Simulation summary

HSE06 run on MgCdSi2As4 (space group I-4) finished: theoretical direct band gap = 1.91 eV, theoretical band-gap energy (incl. SOC) = 1.83 eV, ρ = 4.32 g cm⁻³, formation energy with respect to competing phases = -2 meV per atom
r2SCAN run on Rb6NaLa3Th2O12 (space group Pnnm) finished: total magnetic moment per atom = 0.00 μB per atom
HSE06 run on rubidium lithium sulfate (RbLiSO4) (space group F-43m), with the lattice vectors of CsLiSO4 finished: average nearest-neighbor distance ⟨dNN⟩ = 1.790 Å, ⟨d⟩ from the Rb site to its 16 NNs = 3.308 Å
r2SCAN run on Ca2MgNpN4 (space group I4/mmm) finished: theoretical direct band gap = 1.51 eV, theoretical band-gap energy (incl. SOC) = 1.04 eV
LDA run on cubic zirconium dioxide (space group Fm-3m) finished: E − E(Pnma) = -10.67 meV per atom
r2SCAN run on Ca2MgBiN (space group P4/mmm) finished: principal EFG component Vzz at the N site = 3.64 ×10²¹ V/m², nitrogen electric field gradient (EFG) asymmetry parameter = 0.00, magnitude of the N quadrupole coupling constant = 1.80 MHz, N NQR frequency ν_NQR (highest line) = 1.35 MHz
HSE06 run on clinopyroxene CaFeSi2O6, moments aligned ferromagnetically finished: theoretical E_gap = 3.59 eV
r2SCAN run on Ba4La2Cu6O13 (space group Fmmm) finished: second-order elastic constant C44 = 36.8 GPa, second-order elastic constant C55 = 33.5 GPa, second-order elastic constant C66 = 75.8 GPa
HSE06 run on AuCu4Sb (space group F-43m) finished: E_f = 0.03 eV atom⁻¹
TPSS run on SrFe2O6 (space group P-31m), on the lattice of SrRu2O6 finished: largest single-site spin moment (m_max) = 2.362 μB
r2SCAN run on Sr4OS3 (space group Pmn21) finished: cell volume per atom = 30.2 Å³ per atom
PBEsol run on (110)-oriented Sc4Rh5In surface (space group P4/mmm), 9.1 Å slab finished: E_vac − EF = 4.19 eV
r2SCAN run on Zr6Co2Ag (space group Immm) finished: maximum ρλ over the transport axes = 32.2 ×10⁻¹⁶ Ω m²
HSEsol run on MnCo2In (space group Fm-3m) (remark: doubtful) finished: Hill shear modulus = 64.07 GPa, Young's modulus (Voigt–Reuss–Hill average) = 159.3 GPa, C11 = 151.4 GPa, C12 = 79.67 GPa, C44 = 94.45 GPa, isotropic Poisson ratio (VRH) = 0.244
r2SCAN+U run on Ni5Nb(PO4)6 (space group R3) finished: principal EFG component Vzz at the Nb site = -1.52 ×10²¹ V/m², niobium electric field gradient (EFG) asymmetry parameter = 0.00, magnitude of the Nb quadrupole coupling constant = 11.7 MHz, Nb NQR frequency ν_NQR (highest line) = 1.96 MHz
HSE06 with spin–orbit coupling run on KCdSb (space group P4/nmm), hole transport finished: Seebeck coefficient α for a doping density of 1e+18/cm³ at 600 K = -70 μV K⁻¹, Seebeck coefficient α for a doping density of 1e+19/cm³ at 600 K = 54 μV K⁻¹, Seebeck coefficient α for a doping density of 1e+20/cm³ at 600 K = 151 μV K⁻¹, Seebeck coefficient α for a doping density of 1e+21/cm³ at 600 K = 62 μV K⁻¹
PBEsol run on BaGeAs2O8 (space group C2/m) finished: lowest Γ-point phonon frequency excluding acoustic modes (imaginary reported as negative) = 53.16 cm⁻¹
HSE06 run on KTbS2 (space group R-3m) finished: optical permittivity ε_opt = 4.38, refr. index = 2.09, optical birefringence = 0.238, R (below Eg) = 0.125, αel = 13.0 Å³ per formula unit
PBEsol run on Ta6VFe (space group Fmmm) finished: cell volume per atom = 16.1 Å³ per atom
HSE06 run on C16H17NO5S (space group P-1) finished: theoretical direct band gap = 3.09 eV, theoretical band-gap energy (incl. SOC) = 3.05 eV
r2SCAN+rVV10 run on (103)-oriented LaIr2As2 surface (space group P4/nmm) finished: surface energy γ = 1.27 J/m2
DD-RSH-CAM run on Mg2VN3 (space group Cmc21), Li on Mg's site (remark: further charges may be stable) finished: ε(0/1-) − Ev = 0.88 eV, Ec − ε(0/1-) = 2.87 eV
HSE06 run on AgCuNi2O4 (space group P-6m2) finished: theoretical E_gap = 0.00 eV
HSE06 run on Li4CoPtO6 (space group C2) finished: largest unsigned sphere-projected magnetic moment among cobalt sites = 1.08 μB